Simulation summary

We ran rVV10 on monoclinic In2Ga2Se3Te (Cm, No. 8) and found that its formation energy from the elements is -0.45 eV per atom.
When AuAgF6 (P312) is calculated with r²SCAN, the formation energy from the elements is -1.20 eV per atom.
We ran r²SCAN on ZnTa2O6 (Pbcn) and found that its formation energy from the elements is -2.77 eV per atom.
When monoclinic Sr8Pt2In (C2/m, No. 12) is calculated with r²SCAN, the formation energy from the elements is -0.45 eV per atom.
When Ba2PuNbO6 (C2/m) is calculated with r²SCAN, the formation energy from the elements is -3.25 eV per atom.
When InAl2SnSe6 (C2/c) is calculated with r2SCAN+rVV10, the formation energy from the elements is -0.71 eV per atom.
When rhombohedral Pt2AgIn4 (R-3m, No. 166) is calculated with r²SCAN, the formation energy from the elements is -0.43 eV per atom.
We ran HSE06 on triclinic Li2InAlS2Se2 (P1, No. 1) and found that its formation energy from the elements is -1.19 eV per atom.
We ran PBEsol on rhombohedral RuPt2AgIr4 (R-3m, No. 166) and found that its formation energy from the elements is 0.55 eV per atom.
We ran PBEsol on SrBrI (P4/nmm) and found that its formation energy from the elements is -2.09 eV per atom.
We ran r2SCAN+U on triclinic CuCr2O6 (P-1, No. 2) and found that its formation energy from the elements is -1.53 eV per atom.
We ran r2SCAN-L on trigonal TiSn3S3Se5 (P3m1, No. 156) (remark: doubtful: it includes the strain energy of another functional's geometry) and found that its formation energy from the elements is -0.64 eV per atom.